DFT results

According to r2SCAN meta-GGA, YCu3Si2 (C2/m) has a width of the hyperbolic frequency range of 0.00 eV and an average interband dielectric loss factor ε″ over the 800–2500 nm band of 34. At the r2SCAN meta-GGA level, La2PdZn5 (Cmcm) shows a G-modulus of 22.4 GPa, a Young's modulus E of 61.1 GPa, a Poisson coefficient of 0.36, a mass per unit volume of 7.25 g/cm^3, a B of 73.9 GPa and a universal elastic anisotropy (AU) of 1.9. At the r2SCAN+rVV10 level, InAlSb2 (I-42d) (at 300 K) shows a cubic force at classical thermal amplitudes (% of harmonic) of 18, a percentage contribution of four-phonon processes to the scattering of heat-carrying phonons of 15 and a 100 × κC/(κP + κC) of 1. According to DFT-LDA, indium tantalate (F-43m) has a mean electronic dielectric constant ε∞ of 2.300, a directionally averaged long-wavelength refractive index of 1.517 and an extraordinary minus ordinary refractive index of 0.000. According to r2SCAN meta-GGA, SrLa2SnC (P4/mmm) has an average interband dielectric loss factor ε″ over the 800–2500 nm band of 16. At the r2SCAN+rVV10 with HSE06 band edges level, a lithium-on-zinc substitution (Li_{Zn}) in AgZn2InTe4 (I-42m) (at the chemical potential limit most favorable to the defect) shows a defect formation energy with EF halfway between the VBM and CBM of -0.05 eV. According to r2SCAN meta-GGA, CaIr2Ga3 (Cmcm) has a plasma frequency of 3.72 eV, an rms Fermi velocity ⟨v_F²⟩^(1/2) of 4.80 ×10⁵ m/s, a resistivity–mean free path product (ρλ) of 19.3 ×10⁻¹⁶ Ω m², a minimum plasma frequency of 3.50 eV, a maximum Drude plasma frequency of 3.99 eV and a ρλ product along the best axis of 16.6 ×10⁻¹⁶ Ω m². According to HSE06 hybrid DFT, Ca2PtZn (Amm2) has a K0 of 44 GPa. At the HSE06 hybrid DFT level, Sr11Ru4O24 (I41/a) shows a calculated energy band gap of 1.24 eV. According to r2SCAN meta-GGA, terbium orthoborate (R-3c) has an atomic volume of 12.1 A^3/atom. According to r2SCAN meta-GGA, MnFePt2 (Cmmm) has an average Bader volume of Mn of 9.9 Å^3, an average Bader volume of Fe of 10.2 Å^3 and an average Bader volume of Pt of 18.5 Å^3. According to r2SCAN+rVV10, Ag4CoS3 (Pc) (spin-paired calculation) has a mass per unit volume of 6.70 g/cm^3, an E_coh of 3.57 eV per atom and a density of states at the Fermi level of 0.048 per eV per atom.